PBEsol run on MnOTe2Y [C2/m] finished: density of states within about 0.2 eV of the Fermi level = 0.366 states/eV per atom, spin polarisation near the Fermi level = 5.15 %, largest spin moment on one atom = 3.964 μB
N12 run on B2 cobalt monosilicide, +1.6% strain along [001], no Poisson relaxation finished: density of states within about 0.2 eV of the Fermi level = 0.908 states/eV per atom, mean Fermi velocity = 2.587 10⁵ m/s, spin polarisation near the Fermi level = -52.43 %, largest spin moment on one atom = 0.487 μB, energy relative to the unstrained cell = 0.780 meV/atom, uniaxial stress, positive in tension = 2.696 GPa
HSE06 run on titanium(II) sulfide (TiS) [P-6m2], under 4 GPa finished: density of states within about 0.2 eV of the Fermi level = 0.096 states/eV per atom
optPBE-vdW run on manganese aluminum (MnAl) [Pm-3m], -0.8% biaxial strain parallel to (110) finished: density of states within about 0.2 eV of the Fermi level = 1.083 states/eV per atom, mean Fermi velocity = 2.541 10⁵ m/s, spin polarisation near the Fermi level = -82.90 %, largest spin moment on one atom = 1.842 μB, mean in-plane stress, positive in tension = -2.080 GPa [expt.: unstrained MnAl (τ, P4/mmm): ordered moment 1.94 μB (for Mn)]
r²SCAN run on Cr2HfN5Ti2 [R-3m] (remark: not the ground state) finished: density of states within about 0.2 eV of the Fermi level = 0.290 states/eV per atom, largest spin moment on one atom = 2.392 μB
r²SCAN run on InGa3N3Sb [Cm] finished: density of states within about 0.2 eV of the Fermi level = 0.478 states/eV per atom
vdW-DF-cx run on In2Ni3Pd2 [C2/m], under +4.5% shear between [100] and [010] finished: density of states within about 0.2 eV of the Fermi level = 0.718 states/eV per atom
r2SCAN+SOC run on InNTi3 [C2/m] finished: density of states within about 0.2 eV of the Fermi level = 0.616 states/eV per atom
AM05 run on ScTi2Zn6 [P6/mmm], lattice parameters set to ScZr2Zn6 values finished: density of states within about 0.2 eV of the Fermi level = 0.866 states/eV per atom
PBEsol run on Zr2Ir [I4/mcm] finished: density of states within about 0.2 eV of the Fermi level = 1.177 states/eV per atom
PBEsol+SOC run on Co2MnTa2V [C2/m] finished: density of states within about 0.2 eV of the Fermi level = 1.276 states/eV per atom, largest spin moment on one atom = 1.147 μB, largest orbital moment on one atom, in size = 0.033 μB
AM05 run on NbS2 [P42/mnm] finished: density of states within about 0.2 eV of the Fermi level = 0.506 states/eV per atom